* Zr2TiN4 [P21/c]: DFT-r2SCAN cell volume V 330.7 Å³, number of formula units Z 4
* KAg [Pm-3m]: DFT-PBE unit cell volume 70.26 Å³, number of atoms in the cell 2, volume per atom 35.13 Å³
* Cd2AsBr [P3m1]: optB88-vdW volume of the unit cell 130.5 Å³, number of atoms in the cell 4, volume per atom 32.63 Å³
* Mg2SiTe4 [I-42m]: DFT (LDA) conventional cell volume (14 atoms) 455.5 Å³, volume per atom 32.53 Å³
* perovskite NaOsO3: DFT-r2SCAN cell volume V 216.0 Å³, number of atoms in the cell 20, volume per atom 10.80 Å³
* ordered MoSe0.5S1.5 [P3m1]: vdW-DF3-opt2 volume of the conventional unit cell (6 atoms) 110.2 Å³
* NbAu [P4/nmm]: DFT-HSE06 volume of the conventional unit cell 70.25 Å³, number of formula units Z 2, volume per atom 17.56 Å³
* InAl2N3 [P-3m1]: PET-MAD-S 1.6+D3(BJ) (machine-learned potential) unit-cell volume (Z = 2) 138.6 Å³